Q: What does r2SCAN+rVV10 give for C10H12N2NiO6S2 in P-1, No. 2?
A: The electron mass (at 14° from the normal to the ab plane) is 4.6 m_e, the electron mass (at 16° from [110]) is 7.8 m_e and the electron mass (at 11° from [1−10]) is 25 m_e.

Task: estimate the r2SCAN+U result for EuCo2(AsO4)2 in R-3.
Answer: plasma frequency 0.45 eV, rms Fermi velocity 1.36 ×10⁵ m/s, resistivity times mean free path 662 ×10⁻¹⁶ Ω m², lowest plasma frequency 0.41 eV, highest plasma frequency 0.48 eV and resistivity times mean free path along best axis 573 ×10⁻¹⁶ Ω m²

Q: What does r2SCAN+rVV10 shifted to the HSE06 gap give for Rb2Tl2S3 in C2/m, No. 12?
A: The refractive index at 589 nm (at 53° from a) is 1.52, the refractive index at 589 nm (at 29° from c) is 2.36 and the refractive index at 589 nm (along b) is 2.49.

Q: What does r2SCAN+rVV10 give for MgCuSn2As4 in I-4, No. 82?
A: The elastic constant (C11) is 75.5 GPa, the elastic constant (C12) is 54.0 GPa, the elastic constant (C13) is 53.8 GPa, the elastic constant (C33) is 79.3 GPa, the elastic constant (C44) is 24.5 GPa and the elastic constant (C66) is 25.4 GPa.

Task: estimate the PBEsol result for Zn2Hg2Se3Te in P3m1, No. 156 (remark: without LO-TO splitting).
Answer: highest zone-center phonon frequency 220 cm-1

Task: estimate the r2SCAN result for the (11-20) surface of Ni2CuAl2 in P3m1 (5.9 Å film).
Answer: density of states within about 0.2 eV of the Fermi level 0.548 states/eV per atom

Q: What does r2SCAN+U+rVV10 give for β-ferrous molybdate in C2/m, No. 12?
A: The volume is 13.6 Å³/atom.

Task: estimate the r2SCAN result for Zr4MoAu3 in P4/mmm, No. 123.
Answer: states at the Fermi level 0.85 per eV per atom

Task: estimate the HSE06 + spin-orbit coupling result for electrons in InO(OH) in Pmn21.
Answer: Seebeck coefficient at 600 K (doping 1e+18 per cm³) -418 μV/K, Seebeck coefficient at 600 K (doping 1e+19 per cm³) -227 μV/K and Seebeck coefficient at 600 K (doping 1e+20 per cm³) -77 μV/K

Q: What does r2SCAN give for ordered Sn0.5Ge0.5O2 in Cmmm, No. 65?
A: The bulk modulus is 230 GPa.

Q: What does r2SCAN+rVV10 give for Ba3Ge2Bi2 in Immm, No. 71?
A: The quadrupole coupling size (Bi) is 547 MHz and the highest NQR line (Bi) is 88.6 MHz.

Q: What does r2SCAN give for Sc3Ru4Zn5 in P-3m1?
A: The formation energy is -0.29 eV/atom.

Task: estimate the r2SCAN result for interstitial He in La2Zr3N6 in C2/m.
Answer: binding energy of one added He atom -0.35 eV, volume that one added He atom takes up 1.1 Å³ and change of the cell's net moment with one He atom added 0.00 μB

Task: estimate the r2SCAN with HSE06 band edges result for Pt_{i} in anatase titanium(IV) oxide (remark: further charges may be stable).
Answer: zero phonon line (electron capture at charge +5) 3.20 eV, relaxation energy (electron capture at charge +5) 0.65 eV, mean phonon energy (electron capture at charge +5) 76 meV, lower bound on the Huang Rhys factor (electron capture at charge +5) 8.6, classical barrier to nonradiative capture (electron capture at charge +5) 2.48 eV and emission peak if radiative (electron capture at charge +5) 2.54 eV

Task: estimate the rVV10 result for ordered VSe0.75S1.25 in Cm, No. 8.
Answer: net magnetic moment 0.22 μB/atom

Task: estimate the r2SCAN+U result for Mg2MnSbO6 in P1, No. 1 (evaluated at temperature T = 300 K).
Answer: cubic forces at classical thermal displacements percent of harmonic 14, four phonon percent of heat carrying phonons scattering 4 and tunnelling percent of conductivity 3

Q: What does r2SCAN give for RbTbP4O12 in P2_1/c, No. 14 (remark: 4f levels left out)?
A: The energy above hull is 0.0 meV/atom and the density is 3.85 g/cm³.

Task: estimate the r2SCAN result for CuPt2S4 in P2/m (at 300 K).
Answer: cubic forces at classical thermal displacements percent of harmonic 14, four phonon percent of heat carrying phonons scattering 11 and tunnelling percent of conductivity 1

Q: What does the study of a defect in DD-RSH-CAM (with r2SCAN+rVV10's lattice and size correction) give for Co_{i} in wurtzite cadmium(II) sulfide?
A: The defect's deepest level by DD-RSH-CAM, from the nearer band edge is 0.42 eV.

Q: What does r2SCAN+rVV10 give for a-Zr–La–Si–Ti–O (16.7 at.% Zr, 9.1 at.% La, 4.9 at.% Si, 4.2 at.% Ti and 65.2 at.% O) (remark: a learned potential made the glass)?
A: The density is 5.17 g/cm³.

Q: What does r2SCAN+rVV10 give for C20H14MnO10 in P-1, No. 2?
A: The gap slope with pressure is -54.6 meV/GPa, the computed gap slope with log volume is 1.00 eV, the computed least direct gap slope with log volume is 1.00 eV, the log moment slope with log volume is -0.01 and the hydrostatic bulk modulus is 18.3 GPa.

Task: estimate the r2SCAN + spin-orbit coupling result for CsSnSe3 in P-1 (remark: The undoped crystal's own electrons and holes change the coefficient by 10 μV/K or more up to 10¹⁸ per cm³ at 900 K, and the second set's often at heavier doping and lower temperature too. Those values hang on the gap, and on giving electrons and holes the same relaxation time. r2SCAN usually makes a gap too narrow. HSE06 gives these bands a gap of 1.89 eV).
Answer: undoped Seebeck coefficient with scattering by density of states (900 K) -746 μV/K

Q: What does r2SCAN+rVV10 give for Rb2NaNpSe4 in P2/m, No. 10?
A: The computed band gap is 0.65 eV.

Task: estimate the r2SCAN result for Fe3CoPd4Mn4Ni4 in P2/m, No. 10.
Answer: computed band gap 0.00 eV